{"formula": "tetragonal Ca4Sb2S", "sg": "I-42d, #122", "case": "mobile holes (h⁺)", "xc": "r²SCAN + spin-orbit coupling", "maximum PF/τ at room temperature with a Seebeck coefficient of at least 100 μV/K in magnitude [×10¹⁰ W/(m K² s)]": 2.7}
{"formula": "Ge3AsP2", "sg": "C2/m", "case": "electrons", "xc": "r²SCAN + spin-orbit coupling", "remark": "The undoped crystal's own electrons and holes change the coefficient by 10 μV/K or more up to 10¹⁹ per cm³ at 900 K, and the second set's often at heavier doping and lower temperature too. Those values hang on the gap, and on giving electrons and holes the same relaxation time. r2SCAN usually makes a gap too narrow. HSE06 gives these bands a gap of 1.07 eV", "maximum PF/τ at room temperature with a Seebeck coefficient of at least 100 μV/K in magnitude [×10¹⁰ W/(m K² s)]": 22}